Computed values

At the r2SCAN+rVV10 and r2SCAN level, CsAuTe (space group Pmma) shows a position of the strongest infrared absorption band of 167 cm⁻¹, an integrated molar absorption coefficient of the strongest IR band of 30.6 km/mol, a sum of infrared (IR) band intensities of 109 km/mol and an ω$_{LO}$,max of 205 cm⁻¹.

At the r2SCAN+rVV10 level, BiSiTe$_3$ (space group P$\bar{3}$1m) shows a lowest optical phonon frequency at Γ of 26 cm⁻¹, a highest zone-centre phonon wavenumber with the longitudinal-optical (LO) correction of 496 cm⁻¹ and an out-of-plane ε$_0$ of 10.08.

At the r2SCAN level, Ti6CoAl2 (space group P-62m) shows an avg. Bader charge (Ti) of 0.89 e, an avg. Bader charge (Co) of -2.26 e and an avg. Bader charge (Al) of -1.53 e.

At the SevenNet-l3i5 (machine-learned potential) level, Ir$_3$WO$_8$ (space group Immm) shows a lowest zone-center optical phonon frequency (negative if imaginary) of 107.4 cm⁻¹.

According to PBEsol, a neutral platinum-site vacancy (V$_{\mathrm{Pt}}$) (site 2 of 3) in Pt$_5$PdGe$_2$Si (space group Cm) (supercell size: 27 atoms) has an electronic density of states near the Fermi level (within about 0.4 eV) of 0.244 states/eV per atom.

At the r2SCAN level, the Ca$_2$Pd$_3$Al (0001) surface (space group R$\bar{3}$m) (terminated by Al over Ca) shows a work function of 3.3 eV.

At the r2SCAN+rVV10 with HSE06 band edges level, a magnesium atom occupying an aluminum lattice site (Mg$_{\mathrm{Al}}$) in ordered Ga$_{0.2}$Al$_{0.8}$Sb (space group Imm2) (Wyckoff 4d, x = 0, y = 0.2, z = 0.0, most favourable chemical potentials for this defect) shows a defect formation energy at mid-gap of 0.17 eV.

At the HSE06 level, LaAu$_3$ (space group Pmmn) shows a theoretical energy gap of 0.0 eV.

According to r2SCAN, TiNb$_3$B$_4$ (space group Pmm2) has a formation energy per atom of -0.9 eV per atom.

According to HSE06, ZrV$_2$CuN (space group P4/mmm) has a lowest zone-center optical phonon frequency (negative if imaginary) of 94.05 cm⁻¹.

According to r2SCAN, ordered Cd$_{0.5}$Zn$_{0.5}$Se$_{0.5}$S$_{0.5}$ (space group P3m1) (remark: signs depend on the cell's orientation) has a bare electronic contribution to r$_{33}$ of -3.71 pm/V, a bare electronic contribution to r$_{51}$ of -0.11 pm/V, a bare electronic contribution to r$_{22}$ of -0.35 pm/V and a bare electronic contribution to r$_{13}$ of -0.12 pm/V.

According to optB88-vdW, ordered Ba$_{0.5}$Ca$_{0.5}$Ta$_{0.5}$Nb$_{0.5}$O$_3$ (space group F$\bar{4}$3m) (uniaxial strain ε = +2% along [001]) has a mean atomic volume of 14 Å³/atom.

At the r2SCAN level, LaWO4 (space group C2/c) shows a formation energy per atom of -2.9 eV per atom.

According to HSE06 with spin–orbit coupling, conduction electrons in weberite-type La$_3$TaO$_7$ has a Seebeck coefficient S at T = 300 K and doping concentration 1e+18 cm⁻³ of -687 μV/K, a Seebeck coefficient S at T = 300 K and doping concentration 1e+19 cm⁻³ of -489 μV/K, a Seebeck coefficient S at T = 300 K and doping concentration 1e+20 cm⁻³ of -290 μV/K and a Seebeck coefficient S at T = 300 K and doping concentration 1e+21 cm⁻³ of -95 μV/K.

According to r2SCAN+U shifted to the HSE06 gap, AgNiAlF6 (space group P-31c) has a RI (long-wavelength limit) of 1.47, an electronic contribution to the dielectric constant of 2.17, a refractive index n (λ = 589 nm) of 1.48, a birefringence Δn at long wavelengths of 0.013, a refractive-index anisotropy at 589 nm of 0.014 and an Abbe number V$_d$ of 76.

At the r2SCAN+rVV10 level, MgSnTe$_2$ (space group P3m1) shows a shear modulus of elasticity of 13.1 GPa, a Young's modulus E of 35.1 GPa, a lateral contraction ratio ν of 0.34, a volumetric mass density of 4.90 g cm⁻³, a B of 35.7 GPa and a universal anisotropy of 0.83.